Simulation summary

Rh8CdZn7Sb8 (R-3m), (0001)-oriented surface by DFT-r2SCAN (remark: on the Zn side of (0001), next to Sb and Zn) → r²SCAN barrier height ΔE‡ for dissociating adsorbed H2 0.54 eV, E_a(H2(g) dissociative adsorption, r2SCAN) 0.47 eV, E_ads(dissociated H2, adjacent fragments, r2SCAN) 0.29 eV, transition-state (TS) energy for H2 splitting at the r2SCAN level 0.47 eV